HISS+SOC predicts that cadmium diarsenate (space group C2/c) has a cell volume of 599.2 Å³ and a number of atoms in the cell of 44.
MACE-MPA-0 (machine-learned potential) gives Ba2PtO4 (space group Cmmm) a cell volume of 282.1 Å³ and a number of formula units Z of 2.
DFT-r2SCAN gives half-Heusler LiAlSn (space group F-43m) a cell volume of 262.4 Å³ and a number of atoms in the cell of 12.
r2SCAN+rVV10 predicts that In3TlCs2I6 (space group C2/m) has a cell volume (24 atoms) of 1063 Å³.
DFT-PBEsol predicts that Mg2Hg2STe3 (space group Pmmm) has a cell volume of 199.2 Å³ and a number of formula units Z of 1.
DFT-r2SCAN predicts that barium metagermanate (space group P212121) has a cell volume (20 atoms) of 341.5 Å³.
DFT-r2SCAN gives TlPd2Li (space group I4/mmm) a cell volume of 129.4 Å³ and a number of formula units Z of 2.
PET-MAD-S 1.6 (machine-learned potential) gives MoHfN2 (space group P-6m2) a cell volume (Z = 1) of 42.40 Å³.
DFT-r2SCAN predicts that Nb3SrF9 (space group P-1) has a cell volume of 380.9 Å³, a number of formula units Z of 2 and a volume per atom of 14.65 Å³.
MACE-MPA-0 (machine-learned potential) gives CaTiPb2O6 (space group P4mm) a cell volume of 151.0 Å³ and a number of atoms in the cell of 10.
DFT-PBE predicts that AlGaInP3 (space group P3m1) has a cell volume of 135.5 Å³ and a number of atoms in the cell of 6.
TM predicts that MoZr2Ca (space group P4/mmm) has a cell volume of 98.34 Å³ and a number of formula units Z of 1.
DFT-r2SCAN predicts that WYN3 (space group Iba2) has a cell volume (Z = 32) of 2147 Å³.
DFT-r2SCAN predicts that CoHfGe (space group Pnma) has a cell volume (Z = 4) of 181.3 Å³ and a volume per atom of 15.11 Å³.
DFT-r2SCAN gives Co4MgLu (space group F-43m) a cell volume of 335.8 Å³ and a number of atoms in the cell of 24.
r2SCAN+rVV10 predicts that Bi2NaKSe4 (space group P2/m) has a cell volume of 227.0 Å³, a number of formula units Z of 1 and a volume per atom of 28.37 Å³.
DFT-PBEsol predicts that elemental rhodium (space group Fm-3m) has a cell volume of 53.97 Å³, a number of atoms in the cell of 4 and a volume per atom of 13.49 Å³.
DFT-HSE06 predicts that Y2TlCsSe4 (space group P-6m2) has a cell volume (Z = 1) of 246.0 Å³ and a volume per atom of 30.75 Å³.
PET-MAD-S 1.6 (machine-learned potential) gives PbCdSeTe (space group R3m) a cell volume (hexagonal axes, 12 atoms) of 344.9 Å³.
DFT-r2SCAN predicts that IrSc5LuO12 (space group P1) has a cell volume (Z = 1) of 219.6 Å³ and a volume per atom of 11.56 Å³.
DFT-PBEsol predicts that Cu4Ti3 (space group I4/mmm) has a cell volume (Z = 2) of 187.9 Å³.
DFT-PBEsol predicts that AuAg3S2 (space group Ibam) has a cell volume of 496.7 Å³ and a number of atoms in the cell of 24.
r2SCANh gives RhSc17Cu18O36 (space group P-3m1) a cell volume (72 atoms) of 907.2 Å³.
DFT-r2SCAN predicts that Rh2MoTaTi2 (space group P4mm) has a cell volume of 93.75 Å³ and a number of formula units Z of 1.